With DFT-r2SCAN, we obtain for Mg$_{5}$PdPt$_{4}$ (#123) an imaginary dielectric function ε$_{2}$ (interband only) at 0.5 eV of 15, an imaginary dielectric function ε$_{2}$ (interband only) at 0.75 eV of 21, an imaginary dielectric function ε$_{2}$ (interband only) at 1 eV of 26, an imaginary dielectric function ε$_{2}$ (interband only) at 1.25 eV of 24, an imaginary dielectric function ε$_{2}$ (interband only) at 1.5 eV of 21 and an imaginary dielectric function ε$_{2}$ (interband only) at 2 eV of 14.